SrGaSbO5 [C2/c] by HSE06 hybrid DFT -> calculated smallest direct band-gap energy E_g,dir 4.14 eV, calculated band gap including spin-orbit coupling 4.13 eV, calculated minimum vertical band gap in the presence of SOC 4.15 eV
Sc₄N [#217] by r2SCAN meta-GGA (remark: the magnetic order is undecided) -> largest atom-resolved magnetic moment 0.19 Bohr magnetons, saturation magnetization 0.04 T, magnitude of the spin polarization at the Fermi level 18 %, min(E_non-FM) − E_FM -5 meV per magnetic atom
LaTa3O9 [Pnma], (010) surface, ending in half a plane of LaO3 over 2 O by r2SCAN meta-GGA -> tensile surface stress τ averaged over in-plane directions 1.4 N/m
Ba₆ZrO₈ [#225] by r2SCAN meta-GGA -> electron Fröhlich coupling constant 3.08, electron polaron binding energy E_p 173 meV, polaronic electron mass 1.3 mₑ, average longitudinal optical (LO) phonon energy 54 meV
Mg(H₂SO₄)₂(HSO₄)₂(001) surface [#14], outermost layer O, subsurface H (out of HO₂), 2 O (out of HO₂), H (out of HO), O, a half-occupied layer of S, O (out of HO), O, H (out of HO₂), 2 O (out of HO₂) and Mg, from the bulk band edges by HSE06 hybrid DFT -> surface electron affinity (EA) 1.9 eV
Y₂RhIrSi₂ [#26] by r2SCAN meta-GGA -> DOS at the Fermi level 0.36 per eV per atom
Hf₅TiIn₆ [#71] by r2SCAN meta-GGA -> nearest-neighbour bond length d(Hf–In) 3.06 Å, nearest-neighbour bond length d(Hf–Ti) 3.06 Å, first-neighbor distance r(In–In) 3.07 Å, first-neighbor distance r(Hf–Hf) 3.08 Å
MnFe5 [Cm] by r2SCAN meta-GGA -> ⟨q_Bader⟩(Mn) 0.20 e, ⟨q_Bader⟩(Fe) -0.04 e
BaMgPt₂O₆ [#12], temperature: 300 by HSE06 hybrid DFT -> κ_L along c at room temperature (HSE06, phonon BTE) 5.23 W m⁻¹ K⁻¹
Ni₂PdGe₂ [#6] by r2SCAN meta-GGA -> real part ε_1 of the complex permittivity for 633 nm light -2.5, imaginary part of the relative permittivity at 633 nm 19
TiPd₃In₂ [#65] by r2SCAN meta-GGA -> real part ε_1 of the complex permittivity for 633 nm light 2.1, imaginary part of the relative permittivity at 633 nm 21
Zr2MoRh [P4/mmm], on the lattice of Zr2MoAg by DFT (PBEsol) -> phonon-limited basal-plane resistivity at room temperature 32.33 uOhm cm, phonon contribution to the c-axis resistivity at room temperature 34.21 uOhm cm, λ 0.592, electron mean free path λ (300 K) 4.330 nm
Li4InAsO6 [C2], Tm on In's site, in the growth that favours it most by r2SCAN with HSE06 band edges (remark: further charges may be stable) -> defect formation energy ΔH_D,q (q = 0, E_F = E_V) 0.45 eV
BaSrAgAuO₄ [#2] by SevenNet-l3i5 (machine-learned potential) -> bulk elastic modulus 70 GPa
YCo₂ [#191] by r2SCAN meta-GGA -> normalized volume derivative of the magnetic moment, (V/M)(dM/dV) 0.89, K 104 GPa
La₄MgGa₃ [#123] by r2SCAN meta-GGA -> La 5d PDOS at E_F (states/eV/La atom) 0.99, La 4f PDOS at E_F (states/eV/La atom) 0.11, Ga 4s PDOS at E_F (states/eV/Ga atom) 0.036, Ga 4p PDOS at E_F (states/eV/Ga atom) 0.38
SrGeSSe [#123] by MS0 -> ΔE_f -1.1 eV atom⁻¹
Sr₅Ca₂Sn₃N₂ [#65] by r2SCAN meta-GGA -> ΔE_f -0.8 eV atom⁻¹
LaZn₃As₃ [#62], 300 K by r2SCAN meta-GGA -> 50% quantile of the κ_L-weighted phonon frequency distribution for a 100 nm grain size 46 1/cm, 90% quantile of the κ_L-weighted phonon frequency distribution for a 100 nm grain size 108 1/cm
Al₃BP₄ [#25] by r2SCAN meta-GGA (remark: without LO-TO splitting) -> highest Γ-point phonon frequency 641 1/cm
K₂PdPtO₄ [#38] by r2SCAN meta-GGA -> energy offset ΔE to the next same-spin valence band 0.06 eV
AgBi3 [Imm2] by r2SCAN+rVV10 -> DOS at the Fermi level 0.43 per eV per atom
TaMo₂O₆ [#33] by HSE06 hybrid DFT -> HSE06-calculated average altermagnetic (AM) splitting of opposite-spin bands 0.016 eV
cubic CaS (100)/tetragonal In₂S₃ (001) junction by r2SCAN+rVV10 with HSE06 band edges -> VBM of the film relative to the substrate 0.23 eV, CBM of the film relative to the substrate 1.70 eV